- YPdGa2 (space group R-3m): vdW-DF3-opt1 volume of the unit cell (hexagonal axes, Z = 3) 225.5 Å³
- In2BSb3 (space group P-3m1): PBEsol volume of the unit cell 139.5 Å³, number of formula units Z 1